Calculated properties

[r2SCAN+U+rVV10] cesium rubidium iron bromide CsRbFe2Br8 in P-1: field gradient Vzz (Cs) = 5.72 ×10²¹ V/m², field gradient's asymmetry (Cs) = 0.96, quadrupole coupling size (Cs) = 0.474 MHz, highest NQR line (Cs) = 0.092 MHz, field gradient Vzz (Rb) = -3.19 ×10²¹ V/m², field gradient's asymmetry (Rb) = 0.69
[DFT-r2SCAN] Au4Ga3 intermetallic in I4/mmm: density of states within about 0.2 eV of the Fermi level = 0.212 states/eV per atom
[DFT-r2SCAN] gallium hafnium nitride GaHf3N2 in P63/mmc: energy of formation = -1.4 eV per atom
[DFT-r2SCAN] Y3CrPt12 in P4/mmm: states at the Fermi level per eV per atom of its element (Y 4d) = 0.23, states at the Fermi level per eV per atom of its element (Cr 3d) = 1.55, states at the Fermi level per eV per atom of its element (Pt 5d) = 0.83